formula & symmetry & method & energy above hull [meV/atom] & cohesive energy [eV/atom] & states at Fermi level [per eV per atom] & unenhanced Sommerfeld coefficient [mJ/(mol K²)] & density [g/cm³] \\
\hline
tetragonal ZnIn2Ga2 & P4/mbm, no. 127 & DFT-r2SCAN & 110 & 2.29 & 0.40 & 4.75 & 6.75 \\